Rb2MnO4 (rubidium manganate(VI)) (Pnma, No. 62) by r2SCAN+U → average Rb vibrational frequency ω_av 80 1/cm, average Mn vibrational frequency ω_av 397 1/cm, average O vibrational frequency ω_av 392 1/cm